Nb$_{2}$BeGe$_{2}$ [#127]; DFT-r2SCAN; cell volume V 155.5 Å³; number of atoms in the cell 10
Pt$_{2}$AgZn [#47]; PET-MAD-S 1.6 (machine-learned potential); cell volume V 61.42 Å³; number of formula units Z 1